Calculated properties

Crystal & Space group & Case & Method & Remark & Formation energy (E$_{F}$ = E$_{g}$/2) [eV] \\
\hline
chalcopyrite copper indium ditelluride & - & tellurium vacancy (VTe), in the growth that favours it most & r2SCAN+rVV10 with HSE06 band edges & - & 1.79 \\
CsSb(PO$_{4}$)$_{2}$ & P-3 & hydrogen interstitial (H$_{i}$), in the growth that favours it most & r2SCAN with HSE06 band edges & - & 0.53 \\
W$_{2}$MoTe$_{2}$Se$_{4}$ & P-6m2 & selenium vacancy (VSe), site 2h at 1/3 2/3 0.25, in the growth that favours it most & r2SCAN+rVV10 with HSE06 band edges & - & 2.65 \\
Mg$_{2}$HgZnSe$_{4}$ & I-42m & lithium on the magnesium site (LiMg), in the growth that favours it most & r2SCAN+rVV10 with HSE06 band edges & - & 0.35 \\
aragonite-type praseodymium orthoborate & - & magnesium on the praseodymium site (MgPr), in the growth that favours it most & r2SCAN with HSE06 band edges & - & 1.03 \\
SrLaAsSe & R3m & lanthanum on the strontium site (LaSr), in the growth that favours it most & r2SCAN+rVV10 with HSE06 band edges & - & -0.59 \\
InAs (indium monoarsenide) & - & chromium on the indium site (CrIn), in the growth that favours it most & r2SCAN+rVV10 with HSE06 band edges & - & 1.38 \\
BiIn2GaS6 & P21/m & In vacancy, site 2e at 0.24 0.25 0.78, in the growth that favours it most & r2SCAN+rVV10 with HSE06 band edges & - & 1.85 \\
3R-MoSe2 & R3m & interstitial H, in the growth that favours it most & r2SCAN+rVV10 with HSE06 band edges & - & 1.62 \\
CdZnSe2 & R3m & Li on Zn's site, in the growth that favours it most & r2SCAN+rVV10 with HSE06 band edges & - & 0.04 \\
Ag$_{2}$HgGeS$_{4}$ & I-42m & sulfur vacancy (VS), in the growth that favours it most & r2SCAN with HSE06 band edges & - & 1.32 \\
AgCdAlTe3 & Cm & Cd vacancy, in the growth that favours it most & r2SCAN+rVV10 with HSE06 band edges & further charges may be stable & 0.31 \\
Y$_{2}$ZnS$_{4}$ & Pnma & vanadium on the zinc site, in the growth that favours it most & r2SCAN with HSE06 band edges & further charges may be stable & 0.65 \\
AgZnGaTe$_{3}$ & Cm & gallium on the zinc site (GaZn), in the growth that favours it most & r2SCAN+rVV10 with HSE06 band edges & - & 0.44 \\
Mg$_{3}$ZnSe$_{4}$ & P-43m & lithium on the magnesium site (LiMg), in the growth that favours it most & r2SCAN+rVV10 with HSE06 band edges & further charges may be stable & 0.26 \\
MgIn$_{2}$SnAs$_{4}$ & I-42m & arsenic vacancy (VAs), in the growth that favours it most & r2SCAN+rVV10 with HSE06 band edges & further charges may be stable & 1.96 \\